Computed values

We ran HSE on SnAt₂ (P6₃mc, hexagonal) and found that its theoretical smallest direct gap is 1.51 eV, its theoretical band gap including spin-orbit coupling is 0.85 eV and its theoretical smallest direct gap including spin–orbit coupling (SOC) is 0.85 eV.